Computed values

Formula, Symmetry, Method, Result, experiment
tetragonal Ga₂La₅Si, No. 140, DFT-r2SCAN, energy above the convex hull 17 meV per atom; cohesive energy (E_coh) 4.33 eV per atom; N(EF) 0.82 per eV per atom; Sommerfeld constant without mass enhancement 15.44 mJ/(mol K²); calculated density 6.12 g/cc, -
ε-TiO, -, r2SCAN+U, energy above the convex hull 13 meV per atom; N(EF) 0.10 per eV per atom; Sommerfeld constant without mass enhancement 0.48 mJ/(mol K²); calculated density 5.06 g/cc, TiO (phase not stated): density = 4.888 g/cm³ (298 K)
L12 ZnCu₃, -, DFT-r2SCAN, energy above the convex hull 0.0 meV per atom; cohesive energy (E_coh) 3.36 eV per atom; N(EF) 0.28 per eV per atom; Sommerfeld constant without mass enhancement 2.64 mJ/(mol K²); calculated density 8.93 g/cc, -
orthorhombic In₆ZrHf₅, No. 65, DFT-r2SCAN, energy above the convex hull 0.0 meV per atom; cohesive energy (E_coh) 4.61 eV per atom; N(EF) 0.55 per eV per atom; Sommerfeld constant without mass enhancement 15.7 mJ/(mol K²); calculated density 10.8 g/cc; formation energy E_f calculated with spin–orbit coupling (SOC) -0.290 eV per atom, -
tetragonal AlFe₅W₂B₂, No. 127, DFT-r2SCAN, energy above the convex hull 136 meV per atom; cohesive energy (E_coh) 5.66 eV per atom; N(EF) 0.34 per eV per atom; Sommerfeld constant without mass enhancement 8.1 mJ/(mol K²); calculated density 11.07 g/cc; formation energy E_f calculated with spin–orbit coupling (SOC) -0.126 eV per atom, -
cubic Al₁₆Ru₇Zr₆, No. 225, DFT-r2SCAN, energy above the convex hull 23 meV per atom; cohesive energy (E_coh) 5.38 eV per atom; N(EF) 0.53 per eV per atom; Sommerfeld constant without mass enhancement 36.5 mJ/(mol K²); calculated density 6.03 g/cc, -
Ti3Ir2In3, P-62m, DFT-r2SCAN, energy above the convex hull 0.0 meV per atom; cohesive energy (E_coh) 5.05 eV per atom; N(EF) 0.28 per eV per atom; Sommerfeld constant without mass enhancement 5.28 mJ/(mol K²); calculated density 10.25 g/cc; formation energy E_f calculated with spin–orbit coupling (SOC) -0.616 eV per atom, -
triclinic MoAg₂CsCl₈, No. 2, r2SCAN+U+rVV10, energy above the convex hull 56 meV per atom; N(EF) 0.22 per eV per atom; Sommerfeld constant without mass enhancement 6.4 mJ/(mol K²); calculated density 3.81 g/cc, -
monoclinic Al₂₃Ni₆Ce₄, No. 12, DFT-r2SCAN, energy above the convex hull 0.0 meV per atom; cohesive energy (E_coh) 4.35 eV per atom; N(EF) 0.43 per eV per atom; Sommerfeld constant without mass enhancement 33.7 mJ/(mol K²); calculated density 4.63 g/cc, -
hexagonal Rh₁₂Sc₂P₇, No. 174, DFT-r2SCAN, energy above the convex hull 38 meV per atom; cohesive energy (E_coh) 5.58 eV per atom; N(EF) 0.59 per eV per atom; Sommerfeld constant without mass enhancement 29.2 mJ/(mol K²); calculated density 8.67 g/cc, -
tetragonal PtCrTi₂N, No. 123, DFT-r2SCAN, energy above the convex hull 61 meV per atom; cohesive energy (E_coh) 5.78 eV per atom; N(EF) 0.52 per eV per atom; Sommerfeld constant without mass enhancement 6.10 mJ/(mol K²); calculated density 9.05 g/cc; formation energy E_f calculated with spin–orbit coupling (SOC) -1.118 eV per atom, -
monoclinic TiBiS₂, No. 13, DFT-r2SCAN, energy above the convex hull 33 meV per atom; cohesive energy (E_coh) 4.31 eV per atom; N(EF) 0.56 per eV per atom; Sommerfeld constant without mass enhancement 5.24 mJ/(mol K²); calculated density 6.05 g/cc; formation energy E_f calculated with spin–orbit coupling (SOC) -1.096 eV per atom, -
hexagonal Mn₆ScSi₆, No. 191, DFT-r2SCAN, energy above the convex hull 2 meV per atom; cohesive energy (E_coh) 4.38 eV per atom; N(EF) 0.21 per eV per atom; Sommerfeld constant without mass enhancement 6.4 mJ/(mol K²); calculated density 5.35 g/cc, -
Mg4RhAu3, P4/mmm, DFT-r2SCAN, energy above the convex hull 8 meV per atom; cohesive energy (E_coh) 3.41 eV per atom; N(EF) 0.28 per eV per atom; Sommerfeld constant without mass enhancement 5.28 mJ/(mol K²); calculated density 9.80 g/cc; formation energy E_f calculated with spin–orbit coupling (SOC) -0.597 eV per atom, -
tetragonal Al₂InPd₉, No. 123, DFT-r2SCAN, energy above the convex hull 45 meV per atom; cohesive energy (E_coh) 4.43 eV per atom; N(EF) 0.73 per eV per atom; Sommerfeld constant without mass enhancement 20.6 mJ/(mol K²); calculated density 10.39 g/cc, -
orthorhombic Al₂InMg₈, No. 44, DFT-r2SCAN, energy above the convex hull 52 meV per atom; cohesive energy (E_coh) 2.11 eV per atom; N(EF) 0.36 per eV per atom; Sommerfeld constant without mass enhancement 9.3 mJ/(mol K²); calculated density 2.52 g/cc, -